When Tl2Tc3Se6 (space group C2/c) is calculated with DFT (r2SCAN), the magnetic moment is 0.00 μB/formula unit.
When Li2FeCrO4 (space group I-4m2) is calculated with r2SCAN+U, the total moment μ_tot is 0.00 μB per formula unit.
When ReNi2Pd2Cu3 (space group P4mm) is calculated with PBEsol+SOC (remark: another spin order may be lower), the total magnetic moment per formula unit is 0.95 μB.
We ran hybrid DFT (HSE06) on ZnRhF6 (space group R-3) and found that its total spin moment is 1.00 μB per formula unit.